formula; symmetry; system; method; remark; result
CdCe2O2Se2; P42/nmc, tetragonal; at 600 K; r2SCAN; -; "lattice thermal conductivity 2.1 W/(m K); isotopically pure lattice thermal conductivity 2.1 W/(m K); lattice thermal conductivity in 100 nm grains 1.8 W/(m K); lattice thermal diffusivity 1.1 mm²/s; isochoric heat capacity 1.87 MJ/(m³ K); heat capacity weighted anharmonic linewidth percent of frequency 5.2"
CoTi2; I4/mcm, tetragonal; -; PBEsol; doubtful: the cell is unstable against strain in DFT; "elastic constant C11 177.3 GPa; elastic constant C12 198.3 GPa; elastic constant C13 88.12 GPa; elastic constant C33 246.0 GPa; elastic constant C44 28.34 GPa"
Na3InBi2; P21/c; -; r2SCAN+rVV10; -; formation energy -0.4 eV/atom
a-SiO2–MgO–Al2O3 (64.6 mol% SiO2, 29.6 mol% MgO, 5.8 mol% Al2O3); -; -; r2SCAN+rVV10; "a learned potential made the glass; this method failed its lab check; its conductivities tend to be low"; Allen-Feldman thermal conductivity (600 K) 1.19 W/(m K)
montroydite (HgO); Pnma; -; r2SCAN+rVV10; -; "mean Bader basin volume (Hg) 19.8 Å³; mean Bader basin volume (O) 12.2 Å³"
K8H2(OH); P4/nmm; -; r2SCAN+rVV10; -; "largest atomic moment 0.02 μB; magnetisation 0.01 T; size of the spin polarisation at Fermi level 7 %"
ScTaSi2O8; I-4m2; -; r2SCAN; -; "electron mass (in the ab plane) 1.7 m_e; electron mass (along c) 5.5 m_e"
Sn4ZnIr3Sr2; P-4m2, tetragonal; -; r2SCAN; -; states at the Fermi level 0.61 per eV per atom
Ba2CaPtO6; Fm-3m; -; r2SCAN; -; theoretical band gap with spin-orbit coupling 0.00 eV
C10H16FeN6O2; Cc, monoclinic; -; r2SCAN+rVV10; -; "mean Bader charge (Fe) 1.05 e; mean Bader charge (C) 0.44 e; mean Bader charge (O) -0.54 e; mean Bader charge (N) -0.93 e; mean Bader charge (H) 0.08 e"
In2C3N6; R-3c, rhombohedral; -; HSE06; -; volume 14 Å³/atom
ZnMn3; P4/nmm, tetragonal; -; r2SCAN; -; formation energy -0.1 eV/atom
ZrLi11Sb5; Cm, monoclinic; -; r2SCAN; -; static dielectric constant 16
ordered Al0.75Ga0.25Sb0.5As0.5; Amm2, orthorhombic; -; LDA; doubtful: it includes the strain energy of another functional's geometry; energy of mixing from Al2SbAs and Ga2SbAs in the Cmmm structure 5.580 meV/atom
Sn2Ag2Te3; P21/c, monoclinic; -; r2SCAN+rVV10; -; "states at the Fermi level per eV per atom of its element (Ag 4d) 0.007; states at the Fermi level per eV per atom of its element (Sn 5s) 0.013; states at the Fermi level per eV per atom of its element (Sn 5p) 0.068; states at the Fermi level per eV per atom of its element (Te 5s) 0.009; states at the Fermi level per eV per atom of its element (Te 5p) 0.034"
GdAlxGa1−xO3 (x = 0.375); Pnma, orthorhombic; random mixed crystal; r2SCAN; -; "mixing energy 5.9 meV/atom; interaction parameter 0.126 eV per shared site; net spin moment 0.00 μB/atom; density 7.88 g/cm³; volume above Vegard's law 0.2 %"
MoScO4; Pbcn, orthorhombic; -; r2SCAN+U; -; "field gradient Vzz (Sc) 3.16 ×10²¹ V/m²; field gradient's asymmetry (Sc) 0.63; quadrupole coupling size (Sc) 16.8 MHz; highest NQR line (Sc) 3.46 MHz; field gradient Vzz (Mo) -8.56 ×10²¹ V/m²; field gradient's asymmetry (Mo) 0.40"
BaCa2Sn; Cmcm; -; PBEsol; -; "density of states within about 0.2 eV of the Fermi level 0.597 states/eV per atom; shear modulus (Hill average) 12.68 GPa; Young's modulus (Hill average) 32.20 GPa; Poisson's ratio (Hill average) 0.269; longitudinal speed of sound in a polycrystal 3.315 km/s; transverse speed of sound in a polycrystal 1.863 km/s"
CdCuDy; P-62m, hexagonal; -; r2SCAN; -; "interband ε2 (3 eV) 8.6; interband ε2 (5 eV) 6.4"
(301) Nb2LaO6 surface; Pnma, orthorhombic; -; r2SCAN; -; work function 3.1 eV
InHo2; P63/mmc, hexagonal; Ho_In + In_Ho antisite pair, charge: 0; r2SCAN; -; energy to exchange two nearby atoms 1.79 eV
(310) Bi2AlCs2 surface; Pnma, orthorhombic; -; r2SCAN+rVV10; -; surface energy 0.3 J/m2
AgZr2Sc; P4mm, tetragonal; -; r2SCAN; metallic, and in good metals electrons carry most of the heat; "electronic thermal conductivity by Wiedemann Franz at 300 K 7.5 W/(m K); bulk over shear modulus 2.18; longitudinal sound speed 4.70 km/s; transverse sound speed 2.50 km/s; mean sound speed 2.80 km/s; Debye temperature 298 K; minimum lattice thermal conductivity 0.69 W/(m K)"
(100) ZnFe surface; P4/mmm, tetragonal; -; r2SCAN; -; surface energy 2.0 J/m2